compound, functional, DOS near E_F (about ±0.2 eV) [states/eV per atom], mean magnitude of the group velocity on the Fermi surface [10⁵ m/s]
L21 HfNi₂Al, r2SCAN+rVV10, 0.677, 4.071